DFT results

With PET-OMat-S (machine-learned potential), we obtain for LaPdSiN [P4/nmm] a conventional cell volume of 135.2 Å³ and a number of formula units Z of 2.

Calculations on K2Zn13Te14 [Cmm2] with r2SCAN+rVV10 yield a unit cell volume (Z = 2) of 1691 Å³.

With EAM (force field), we obtain for TiPt2Al [Fm-3m] a conventional cell volume (16 atoms) of 260.2 Å³.

Calculations on green phase BaTm2CuO5 with r2SCAN+U yield a volume of the unit cell of 473.8 Å³ and a number of formula units Z of 4.

Calculations on NbWSi2C4 [P3m1] with r²SCAN yield a volume of the unit cell (Z = 1) of 94.80 Å³.

With optPBE-vdW, we obtain for SnSi4Ge2C [Cm] a unit-cell volume of 317.5 Å³ and a number of atoms in the cell of 16.

Calculations on SnGe3 [Cmcm] with r²SCAN yield a conventional cell volume of 412.4 Å³ and a number of atoms in the cell of 16.

Calculations on HfV2O5 [Cmcm] with r2SCAN+U+rVV10 yield a cell volume V of 390.1 Å³, a number of atoms in the cell of 32 and a volume per atom of 12.19 Å³.

With r²SCAN, we obtain for SrCaAuAl [Amm2] a volume of the unit cell (8 atoms) of 234.3 Å³.

With r2SCAN+rVV10, we obtain for NaCuSiS3 [Cc] a unit cell volume (24 atoms) of 473.0 Å³ and a volume per atom of 19.71 Å³.

With r2SCAN+rVV10, we obtain for BaZnCl4 [I41/a] a unit cell volume of 657.8 Å³, a number of formula units Z of 4 and a volume per atom of 27.41 Å³.

Calculations on BaIr3Si2 [P6/mmm] with r²SCAN yield a volume of the conventional unit cell of 104.8 Å³, a number of formula units Z of 1 and a volume per atom of 17.47 Å³.

Calculations on SrCaPt6Ga4 [P6/mmm] with HSE06 yield a volume of the unit cell (12 atoms) of 217.5 Å³.

With MACE-MPA-0 (machine-learned potential), we obtain for WIrRh3Ni3 [P-4m2] a unit cell volume (Z = 1) of 106.4 Å³.

Calculations on CaPt2Al [R-3m] with r²SCAN yield a volume of the unit cell (hexagonal axes, Z = 3) of 240.8 Å³.

Calculations on PbCd3Se4 [R3m] with r²SCAN yield a cell volume (hexagonal axes, Z = 3) of 750.7 Å³.